Simulation summary

Compound & Symmetry & System & Functional & ΔE$_{ads}$(CO) at the HSE06-D4 level [eV] \\
\hline
CsLiHfTe3 & Cmcm & (011) surface, slab: large & the study of adsorption in HSE06+D4 (starting from r²SCAN+rVV10's structures) & -0.88 \\